Computed values

r2SCAN predicts that Ba₃CaMg₄Bi₈ (I4mm, tetragonal) has a unit cell volume of 1076 Å³ and a number of formula units Z of 2.

r2SCAN predicts that ordered Zr₀.₅Ti₀.₅V₂ (F4̄3m, cubic) has a volume of the conventional unit cell of 374.5 Å³ and a number of atoms in the cell of 24.

r2SCAN predicts that Zr₈Co₂N (C2/m, monoclinic) has a cell volume V (Z = 2) of 415.4 Å³.

optB88-vdW predicts that SnZnS₂ (P6₃mc, hexagonal) has a volume of the conventional unit cell (Z = 2) of 195.4 Å³.

r2SCAN gives TmZn₃ (Pnma, orthorhombic) a cell volume V of 278.7 Å³ and a number of atoms in the cell of 16.

r2SCAN gives MgCdSe₂ (I4̄2d, tetragonal) a unit cell volume of 440.1 Å³ and a number of formula units Z of 4.

PET-OMat-S (machine-learned potential) gives Co3Ni5Ge2Si2 (P3m1) a conventional cell volume of 135.2 Å³, a number of atoms in the cell of 12 and a volume per atom of 11.27 Å³.

r²SCAN+rVV10 gives K₂Cu₅Te₅ (Cmcm, orthorhombic) a volume of the unit cell of 1204 Å³, a number of formula units Z of 4 and a volume per atom of 25.09 Å³.

r2SCAN gives V₃Pd₆Zn₂Cd (Cmmm, orthorhombic) a volume of the unit cell (Z = 2) of 346.2 Å³.

PET-MAD-S 1.6 (machine-learned potential) predicts that RbCl₂ (I4/mmm, tetragonal) has a unit cell volume (Z = 4) of 423.3 Å³.

PET-OMAD-S (machine-learned potential) predicts that CuBS₂ (I4̄2d, tetragonal) has a volume of the conventional unit cell (16 atoms) of 220.0 Å³.

MACE-MPA-0 (machine-learned potential) gives Mg4Cu4As3P (I4mm) a unit-cell volume of 392.4 Å³ and a number of atoms in the cell of 24.